DFT results

Calculations on MgZrCoNi (F-43m) with DFT (r2SCAN) yield an E_hull of 36 meV/atom, an E_coh of 4.43 eV per atom, an electronic DOS g(E_F) of 0.42 per eV per atom, a band-structure Sommerfeld coefficient γ_band of 3.96 mJ/(mol K²) and a theoretical density of 6.41 g/cm^3.
With DFT (r2SCAN), we obtain for Au1 Pt2 Sc1 (P4/mmm) an E_hull of 6 meV/atom, an E_coh of 5.69 eV per atom, an electronic DOS g(E_F) of 0.08 per eV per atom, a band-structure Sommerfeld coefficient γ_band of 0.72 mJ/(mol K²), a theoretical density of 16.09 g/cm^3 and a spin-orbit-corrected formation energy per atom of -0.971 eV per atom.
Calculations on Ca5Ag2Bi5 (C2/m) with r2SCAN+rVV10 yield an E_hull of 53 meV/atom, an E_coh of 3.25 eV per atom, an electronic DOS g(E_F) of 0.28 per eV per atom, a band-structure Sommerfeld coefficient γ_band of 7.9 mJ/(mol K²), a theoretical density of 6.93 g/cm^3 and a spin-orbit-corrected formation energy per atom of -0.721 eV per atom.
Calculations on Mg3 Sn2 (R-3c) with DFT (r2SCAN) yield an E_hull of 86 meV/atom, an E_coh of 2.48 eV per atom, an electronic DOS g(E_F) of 0.16 per eV per atom, a band-structure Sommerfeld coefficient γ_band of 1.85 mJ/(mol K²), a theoretical density of 4.11 g/cm^3 and a spin-orbit-corrected formation energy per atom of -0.150 eV per atom.